First-principles data

With r2SCAN+SOC, we obtain for YAsSe (Pnma) (remark: The undoped crystal's own electrons and holes change the coefficient by 10 μV/K or more up to 10¹⁹ per cm³ at 300 K, up to 10²⁰ at 600 K and up to 10²⁰ at 900 K, and the second set's often at heavier doping and lower temperature too. Those values, of which some even have their sign reversed, hang on the gap, and on giving electrons and holes the same relaxation time. r2SCAN usually makes a gap too narrow) a Seebeck coefficient at zero doping and T = 300 K of -82 μV K⁻¹, a Seebeck coefficient at zero doping and T = 600 K of -97 μV K⁻¹ and a Seebeck coefficient at zero doping and T = 900 K of -117 μV K⁻¹.

With HSE06+SOC, we obtain for HgCd3Te4 (P-43m) a Seebeck coefficient at zero doping and T = 600 K of -485 μV K⁻¹ and a Seebeck coefficient at zero doping and T = 900 K of -316 μV K⁻¹.

Calculations on AgGaSnTe4 (I-4) with HSE06+SOC yield a Seebeck coefficient along a at zero doping and T = 600 K of 148 μV K⁻¹, a Seebeck coefficient along a at zero doping and T = 900 K of 57 μV K⁻¹, a Seebeck coefficient along c at zero doping and T = 600 K of -244 μV K⁻¹ and a Seebeck coefficient along c at zero doping and T = 900 K of -131 μV K⁻¹.

Calculations on SeS2 (C2) with r2SCAN+SOC yield a Seebeck coefficient at zero doping and T = 900 K of 250 μV K⁻¹.

With HSE06+SOC, we obtain for orthorhombic GeS (Pnma) a Seebeck coefficient at zero doping and T = 900 K of -439 μV K⁻¹.

With r2SCAN+SOC, we obtain for 3R-MoTe2 (remark: The undoped crystal's own electrons and holes change the coefficient by 10 μV/K or more up to 10¹⁹ per cm³ at 900 K, and the second set's often at heavier doping and lower temperature too. Those values hang on the gap, and on giving electrons and holes the same relaxation time. r2SCAN usually makes a gap too narrow. HSE06 gives these bands a gap of 1.18 eV) a Seebeck coefficient along a at zero doping and T = 600 K of -156 μV K⁻¹, a Seebeck coefficient along a at zero doping and T = 900 K of -55 μV K⁻¹, a Seebeck coefficient along c at zero doping and T = 600 K of -525 μV K⁻¹ and a Seebeck coefficient along c at zero doping and T = 900 K of -431 μV K⁻¹.

With r2SCAN+SOC, we obtain for Sc2O2Te (I4/mmm) (remark: The undoped crystal's own electrons and holes change the coefficient by 10 μV/K or more up to 10¹⁹ per cm³ at 600 K and up to 10²⁰ at 900 K, and the second set's often at heavier doping and lower temperature too. Those values hang on the gap, and on giving electrons and holes the same relaxation time. r2SCAN usually makes a gap too narrow. HSE06 gives these bands a gap of 0.55 eV) a Seebeck coefficient at zero doping and T = 300 K of 437 μV K⁻¹, a Seebeck coefficient at zero doping and T = 600 K of 267 μV K⁻¹ and a Seebeck coefficient at zero doping and T = 900 K of 210 μV K⁻¹.

With HSE06+SOC, we obtain for Bi2Te3-type In2Te3 a Seebeck coefficient at zero doping and T = 600 K of 10 μV K⁻¹.

With r2SCAN+SOC, we obtain for MoAl5 (P6322) (remark: The undoped crystal's own electrons and holes change the coefficient by 10 μV/K or more up to 10²¹ per cm³ at 300 K, up to 10²¹ at 600 K and up to 10²¹ at 900 K, and the second set's often at heavier doping and lower temperature too. Those values, of which some even have their sign reversed, hang on the overlap, and on giving electrons and holes the same relaxation time. HSE06 gives these bands no gap) a Seebeck coefficient at zero doping and T = 300 K of 0 μV K⁻¹, a Seebeck coefficient at zero doping and T = 600 K of -1 μV K⁻¹ and a Seebeck coefficient at zero doping and T = 900 K of -2 μV K⁻¹.

With HSE06+SOC, we obtain for BaSr2Sb2 (P-3m1) a Seebeck coefficient at zero doping and T = 900 K of -347 μV K⁻¹.

With r2SCAN+SOC, we obtain for Ta3B2 (P4/mbm) (remark: The undoped crystal's own electrons and holes change the coefficient by 10 μV/K or more up to 10²¹ per cm³ at 300 K, up to 10²¹ at 600 K and up to 10²¹ at 900 K, and the second set's often at heavier doping and lower temperature too. Those values hang on the overlap, and on giving electrons and holes the same relaxation time. r2SCAN can close a real gap) a Seebeck coefficient at zero doping and T = 300 K of 5 μV K⁻¹, a Seebeck coefficient at zero doping and T = 600 K of 10 μV K⁻¹ and a Seebeck coefficient at zero doping and T = 900 K of 15 μV K⁻¹.

With r2SCAN+SOC, we obtain for HgAsP (R3m) (remark: The undoped crystal's own electrons and holes change the coefficient by 10 μV/K or more up to 10¹⁸ per cm³ at 600 K and up to 10¹⁹ at 900 K, and the second set's often at heavier doping and lower temperature too. Those values, of which some even have their sign reversed, hang on the gap, and on giving electrons and holes the same relaxation time. r2SCAN usually makes a gap too narrow. HSE06 gives these bands a gap of 0.70 eV) a Seebeck coefficient at zero doping and T = 300 K of -246 μV K⁻¹, a Seebeck coefficient at zero doping and T = 600 K of -149 μV K⁻¹ and a Seebeck coefficient at zero doping and T = 900 K of -120 μV K⁻¹.

Calculations on Ag2TeS (Cmc2_1) with HSE06+SOC yield a Seebeck coefficient along c at zero doping and T = 300 K of -89 μV K⁻¹, a Seebeck coefficient along c at zero doping and T = 600 K of -133 μV K⁻¹ and a Seebeck coefficient along c at zero doping and T = 900 K of -152 μV K⁻¹.

Calculations on BaSi2P2 (P42mc) with r2SCAN+SOC (remark: The undoped crystal's own electrons and holes change the coefficient by 10 μV/K or more up to 10¹⁸ per cm³ at 900 K, and the second set's often at heavier doping and lower temperature too. Those values hang on the gap, and on giving electrons and holes the same relaxation time. r2SCAN usually makes a gap too narrow. HSE06 gives these bands a gap of 1.33 eV) yield a Seebeck coefficient along a at zero doping and T = 600 K of -34 μV K⁻¹, a Seebeck coefficient along a at zero doping and T = 900 K of -65 μV K⁻¹, a Seebeck coefficient along c at zero doping and T = 600 K of 497 μV K⁻¹ and a Seebeck coefficient along c at zero doping and T = 900 K of 316 μV K⁻¹.

Calculations on PrSF (P4/nmm) with r2SCAN+SOC yield a Seebeck coefficient at zero doping and T = 900 K of -475 μV K⁻¹.

Calculations on BaAu2SnS4 (I222) with r2SCAN+SOC (remark: The undoped crystal's own electrons and holes change the coefficient by 10 μV/K or more up to 10¹⁸ per cm³ at 900 K, and the second set's often at heavier doping and lower temperature too. Those values hang on the gap, and on giving electrons and holes the same relaxation time. r2SCAN usually makes a gap too narrow. HSE06 gives these bands a gap of 1.46 eV) yield a Seebeck coefficient at zero doping and T = 600 K of -133 μV K⁻¹ and a Seebeck coefficient at zero doping and T = 900 K of -31 μV K⁻¹.